Calculated properties

FeCd2I6 (#12) by r2SCAN+U+rVV10 → conduction-band mass along the layers 1.1 mₑ, electron DOS effective mass 2.7 mₑ, NC (300 K) 1.1e+20 cm^-3, energy separation to the next conduction band of the same spin 0.20 eV, effective mass of holes 2.0 mₑ, effective mass of holes within the layers 1.4 mₑ
VTi2Cl6 (#12) by r2SCAN+U+rVV10 → conduction-band mass along the layers 13 mₑ, electron DOS effective mass 9.3 mₑ, NC (300 K) 7.1e+20 cm^-3, energy separation to the next conduction band of the same spin 0.01 eV, effective mass of holes 18 mₑ, effective mass of holes within the layers 13 mₑ